Simulation summary

Within r²SCAN, Ba4Fe4O11 (space group C2/m) is found to have a volume of the conventional unit cell of 531.2 Å³ and a number of formula units Z of 2. Within GFN1-xTB (tight binding), WS3 (space group P6/mmm) is found to have a unit cell volume of 331.6 Å³ and a number of atoms in the cell of 12.